Computed values

Mg$_2$VO$_3$ [P-3m1, trigonal] was studied in r²SCAN+U, where its energy gain of noncollinear order over the lowest collinear state equals 9.8 meV per magnetic atom, its stabilisation energy of non-collinear magnetic order at fixed crystal structure equals 27.6 meV per magnetic atom, its stabilisation energy of non-coplanar magnetic order with respect to the lowest-energy planar or collinear order equals 0.0 meV per magnetic atom, its stabilization energy of the most stable spin configuration found, collinear or not, relative to the trial's own configuration equals 9.8 meV per magnetic atom, its angle between the nearest non-collinear spins equals 120 deg and its net magnetization per magnetic atom after relaxation of the spin directions equals 0.00 μ_B. Ni$_3$P$_2$Se$_8$ [P-3m1, trigonal] (at 300 K) was studied in r²SCAN+rVV10, where its cutoff frequency for 50% of the phonon heat transport equals 28 cm-1 and its cutoff frequency for 90% of the phonon heat transport equals 100 cm-1. A Vac$_{Pd}^{×}$ center in Sr$_2$PdO$_3$ [Immm, orthorhombic] (Pd-rich) was studied in DFT-r2SCAN, where its defect formation enthalpy ΔH$_f$ equals 1.9 eV. BaLaAu4 [P6/mmm] was studied in DFT-r2SCAN (remark: metallic, and in good metals electrons carry most of the heat), where its B/G ratio equals 4.55, its longitudinal sound velocity v$_L$ equals 2.68 km s⁻¹, its transverse elastic wave velocity v$_t$ equals 1.10 km s⁻¹, its Debye sound velocity v$_D$ equals 1.25 km s⁻¹, its Debye temperature equals 125 K and its minimum lattice thermal conductivity equals 0.31 W/(m·K). Within DFT-r2SCAN, MgTiZn$_4$ [Pmmm, orthorhombic] is found to have a Ti NQCC (absolute value) of 24.4 MHz and a highest Ti NQR frequency of 5.23 MHz. KPtS$_2$O$_9$ [P-1, triclinic] was studied in DFT-r2SCAN, where its DOS(E$_F$) equals 0.22 per eV per atom. Within DFT-r2SCAN, NiAl$_2$S$_4$ [P4$_1$22, tetragonal] is found to have a constant-volume specific heat (Cv, 298 K) of 0.624 kJ/(kg K). Ti$_2$MnSi$_2$ [Immm, orthorhombic] was studied in DFT-r2SCAN, where its partial DOS of Ti 3d states at E$_F$ per eV and Ti atom equals 0.45, its partial DOS of Mn 3d states at E$_F$ per eV and Mn atom equals 0.33 and its partial DOS of Si 3p states at E$_F$ per eV and Si atom equals 0.070. CoPtNi$_2$Ge$_2$ [P4mm, tetragonal] (on the lattice of PdPtNi2Ge2) was studied in vdW-DF2, where its net magnetization equals 0.1 μB/atom. Within DFT-r2SCAN, Mg$_{38}$HgS$_{39}$ [P4, tetragonal] is found to have a modulus of rigidity (G) of 50 GPa and a modulus of elasticity of 123 GPa. A (100) thin film of CaIrSn (about 11 Å thick (on the ordered crystal's own axes), with La for the outermost Ca) was studied in DFT-PBEsol, where its work function equals 3.2 eV. Ti2FeIr2AuAl2 [P-4m2] was studied in DFT-r2SCAN, where its maximum ρλ over the transport axes equals 17.0 ×10⁻¹⁶ Ω m². Within r²SCAN+rVV10, melt-quenched amorphous germanium-arsenic-selenium (20 at.% Ge, 50 at.% As and 30 at.% Se) (remark: a learned potential made the glass) is found to have a harmonic lattice specific heat C$_V$ at 100 K of 0.219 kJ/(kg K), a harmonic lattice specific heat C$_V$ at 150 K of 0.268 kJ/(kg K), a harmonic lattice specific heat C$_V$ at 200 K of 0.292 kJ/(kg K), a harmonic lattice specific heat C$_V$ at 250 K of 0.304 kJ/(kg K), a harmonic lattice specific heat C$_V$ at 300 K of 0.311 kJ/(kg K) and a harmonic lattice specific heat C$_V$ at 400 K of 0.319 kJ/(kg K). DyIBr$_2$ [C2/m, monoclinic] was studied in r²SCAN+rVV10 (remark: 4f levels left out), where its hull distance equals 4 meV atom⁻¹, its crystal density equals 5.02 g/cm3 and its formation energy with SOC equals -1.943 eV/atom. Within DFT-r2SCAN, HfGaAl [Cmmm] is found to have an unscreened Drude plasma energy of 4.28 eV, a minimum unscreened ħω_p over polarizations of 3.49 eV, a lowest bulk plasmon energy of 16.36 eV, a total solar absorptance of an opaque surface of 42 %, a luminous transmittance T$_{lum}$ for a 10 nm thin film of 18 % and a spectral width of the indefinite-permittivity range of 0.00 eV. barium hexafluorophosphate [P1, triclinic] was studied in DFT-r2SCAN, where its powder SHG coefficient equals 0.28 pm/V, its maximum SHG coefficient d for parallel pump and harmonic polarizations equals 0.41 pm/V and its Miller's delta equals 0.324 pm/V.